Calculated properties

compound, space group, functional, ΔE_f [eV/atom]
KFe(CO)3(CN)3, R-3, r2SCAN+rVV10, -0.35
monoclinic NaLiLaYTe4, P2/m, PET-MAD-S 1.6 (machine-learned potential), -1.61